DFT results

NbW3Mo2 in Imma, (110) surface, 4.0 Å film; HISS; density of states within about 0.2 eV of the Fermi level 0.790 states/eV per atom
NbSi₃C₃Sn in Pm, #6; DFT-HSE06; density of states within about 0.2 eV of the Fermi level 0.241 states/eV per atom
Ru₂B₃ in P6₃/mmc, #194; revTPSS; density of states within about 0.2 eV of the Fermi level 0.203 states/eV per atom
CrAs₂Se₆ in R3, #146; r2SCAN+rVV10; density of states within about 0.2 eV of the Fermi level 0.582 states/eV per atom; largest spin moment on one atom 2.946 μB
TiCoCu in I4mm, #107, at p = 7.5 GPa; DFT-r2SCAN; density of states within about 0.2 eV of the Fermi level 0.603 states/eV per atom; mean Fermi velocity 2.681 10⁵ m/s; spin polarisation near the Fermi level -46.45 %; largest spin moment on one atom 1.171 μB
CdBiP in C2, #5, lattice parameters set to CdSbP values; optB88-vdW; density of states within about 0.2 eV of the Fermi level 0.058 states/eV per atom
Pd₃In in Pm3̄m, #221, +1.6% strain applied along the [111] axis; DFT-HSE06; density of states within about 0.2 eV of the Fermi level 0.419 states/eV per atom; mean Fermi velocity 6.466 10⁵ m/s
Hf2Pd3Ag in P4mm, (110) surface, 4.8 Å film; r2SCAN+SOC; density of states within about 0.2 eV of the Fermi level 0.598 states/eV per atom
MgIrSn₂ in Cmcm, #63, under uniaxial strain of +3% in the [001] direction, other dimensions fixed; DFT (LDA); density of states within about 0.2 eV of the Fermi level 0.316 states/eV per atom
BaPdSn₂ in Cmcm, #63; DFT-r2SCAN; density of states within about 0.2 eV of the Fermi level 0.327 states/eV per atom
Ba₂O (100) in P4/nmm, #129, 10.1 Å thick layer; DFT-PBEsol (remark: doubtful); density of states within about 0.2 eV of the Fermi level 0.829 states/eV per atom
Ni₅Al₃ in Cmmm, #65, -1% equibiaxial strain in (100); DFT-HSE06; density of states within about 0.2 eV of the Fermi level 0.293 states/eV per atom; energy relative to the unstrained cell 1.341 meV/atom; mean in-plane stress, positive in tension -2.120 GPa
Ti₂NbGe₆ (001) in C222, #21, 20.2 Å thick layer; DFT-r2SCAN; density of states within about 0.2 eV of the Fermi level 0.514 states/eV per atom
Ge₂SiC in Pmm2, #25, +3% equibiaxial strain in (001); sX-LDA; density of states within about 0.2 eV of the Fermi level 0.180 states/eV per atom; mean Fermi velocity 9.919 10⁵ m/s
V₇Mo₂ in C2/m, #12, at p = 2 GPa; DFT-PBEsol; density of states within about 0.2 eV of the Fermi level 1.317 states/eV per atom
BaMg₄GeSi₂ in P4/mmm, #123; SG4; density of states within about 0.2 eV of the Fermi level 0.201 states/eV per atom